Simulation summary

We ran DFT-r2SCAN on TaHgPbBi (space group P4/nmm) and found that its unit cell volume (Z = 2) is 226.3 Å³.

When Ir<sub>2</sub>HfIn (space group I4/mmm) is calculated with DFT-r2SCAN, the unit cell volume (Z = 2) is 134.8 Å³.

We ran MACE-MPA-0 (machine-learned potential) on Ag2ZnSiSe4 (space group I-4) and found that its volume of the conventional unit cell is 398.8 Å³ and its number of atoms in the cell is 16.

When CoNiCuSi (space group F-43m) is calculated with DFT-r2SCAN, the conventional cell volume is 172.2 Å³ and the number of formula units Z is 4.

We ran DFT-r2SCAN on Ba<sub>3</sub>Co(CN)<sub>3</sub> (space group P6<sub>3</sub>/m) and found that its unit cell volume (Z = 2) is 411.2 Å³.

When AgCu<sub>2</sub>Zn<sub>3</sub> (space group P4/mmm) is calculated with SevenNet-l3i5 (machine-learned potential) (remark: doubtful: it relaxed to a cell whose proportions differ from the given one's by over 8%), the unit cell volume is 84.82 Å³, the number of atoms in the cell is 6 and the volume per atom is 14.14 Å³.

We ran DFT-r2SCAN on CdZnB4S8 (space group P-4) and found that its volume of the conventional unit cell (14 atoms) is 230.4 Å³.

We ran SCAN+rVV10 on yavapaiite-type BaGeP<sub>2</sub>O<sub>8</sub> and found that its unit cell volume is 306.8 Å³ and its number of atoms in the cell is 24.

When MnPaSi<sub>2</sub>O<sub>8</sub> (space group I-4m2) is calculated with r2SCAN+U, the unit-cell volume (Z = 2) is 273.6 Å³.

We ran DFT-PBEsol on ordered Hf<sub>0.5</sub>Ti<sub>0.5</sub>Au<sub>5</sub>Zn<sub>4</sub> (space group I4/mmm) and found that its unit cell volume (40 atoms) is 632.0 Å³.

When In<sub>2</sub>AlN<sub>3</sub> (space group P3m1) is calculated with DFT-r2SCAN, the volume of the unit cell (6 atoms) is 83.02 Å³.

We ran DFT-PBEsol on Zr4SiGe (space group I422) and found that its cell volume (12 atoms) is 229.8 Å³.

We ran DFT-r2SCAN on Ba<sub>2</sub>BiSb<sub>3</sub> (space group C2/m) and found that its unit cell volume (12 atoms) is 409.2 Å³.

We ran r2SCAN+D4 on GaAl2Se3 (space group P-3c1) and found that its conventional cell volume (24 atoms) is 600.0 Å³.

We ran DFT-PBEsol on In<sub>4</sub>Sn<sub>4</sub>Bi<sub>3</sub>Sb (space group P-43m) and found that its cell volume (Z = 1) is 387.9 Å³.

When Na<sub>2</sub>AuCuSe<sub>2</sub> (space group C2/m) is calculated with DFT (LDA), the cell volume (Z = 2) is 283.8 Å³.

When Ti<sub>2</sub>W<sub>2</sub>CoAl<sub>7</sub> (space group Imm2) is calculated with EAM (force field), the unit cell volume is 395.2 Å³ and the number of atoms in the cell is 24.

We ran DFT-r2SCAN on Sc2Zr5O13 (space group R3) and found that its conventional cell volume (hexagonal axes) is 1372 Å³, its number of formula units Z is 6 and its volume per atom is 11.43 Å³.

When HfSc2Au (space group P4/mmm) is calculated with DFT-PBEsol, the cell volume is 82.00 Å³ and the number of formula units Z is 1.

When Ta<sub>3</sub>NbTe<sub>8</sub> (space group R-3m) is calculated with r2SCAN+D3(BJ), the volume of the conventional unit cell (hexagonal axes) is 985.4 Å³ and the number of formula units Z is 3.

We ran DFT-PBEsol on Ti2TaMoAl12 (space group P4/mmm, tetragonal) and found that its volume of the unit cell is 246.0 Å³, its number of atoms in the cell is 16 and its volume per atom is 15.38 Å³.

When AuCu3-type ScPd<sub>3</sub> is calculated with DFT-PBE, the cell volume (Z = 1) is 64.29 Å³.

We ran DFT-PBEsol on HfZrTiN3 (space group C2/m) and found that its unit cell volume is 260.7 Å³ and its number of atoms in the cell is 24.

We ran DFT-r2SCAN on CsGe<sub>3</sub>NbO<sub>9</sub> (space group R32) and found that its conventional cell volume (hexagonal axes, Z = 3) is 804.3 Å³.

When Ba<sub>6</sub>Al<sub>4</sub>(B<sub>6</sub>O<sub>13</sub>)(B<sub>6</sub>O<sub>14</sub>)(BO<sub>3</sub>)<sub>2</sub> (space group P-1) is calculated with SCAN, the volume of the unit cell is 1422 Å³ and the number of atoms in the cell is 114.

When CsInTe<sub>2</sub> (space group C2/c) is calculated with HSE06+D3 (remark: it relaxed far from the starting structure), the cell volume is 2596 Å³ and the number of formula units Z is 16.

When SZO (SrZrO<sub>3</sub>) (space group Cmcm) is calculated with rigid-ion Morse (force field), the volume of the unit cell is 563.0 Å³ and the number of formula units Z is 8.

We ran DFT-r2SCAN on AuAl<sub>5</sub>Si<sub>4</sub> (space group Cmcm) and found that its cell volume V (40 atoms) is 745.6 Å³.

We ran r2SCAN+D4 on GaGe2Si15Te2 (space group C2/m) and found that its unit cell volume is 1768 Å³, its number of atoms in the cell is 80 and its volume per atom is 22.10 Å³.

We ran MACE-MPA-0 (machine-learned potential) on CoPdPt<sub>6</sub>Ni<sub>6</sub> (space group Cm) and found that its unit cell volume (Z = 2) is 381.2 Å³.

When Co<sub>2</sub>Ga<sub>2</sub>Ge (space group P-3m1) is calculated with DFT-PBEsol, the unit cell volume is 66.00 Å³, the number of formula units Z is 1 and the volume per atom is 13.20 Å³.

We ran PET-OMat-S (machine-learned potential) on KBaV<sub>2</sub>O<sub>6</sub> (space group Fm-3m) and found that its unit-cell volume is 483.9 Å³, its number of atoms in the cell is 40 and its volume per atom is 12.10 Å³.